First-principles data

At the r2SCAN level, the (112) surface of TiNiP (space group Pnma) (no spin) shows a surface energy γ of 1.94 J m⁻².